Simulation summary

ZrHf3Sb2P2 (P3m1, no. 156) / r2SCAN meta-GGA / 5p-projected electron count per Sb site in the occupied bands 3.6 / Sb 5p-band center vs. E_F (occupied states) -3.10 eV / 3p-projected electron count per P site in the occupied bands 3.7 / P 3p-band center vs. E_F (occupied states) -4.41 eV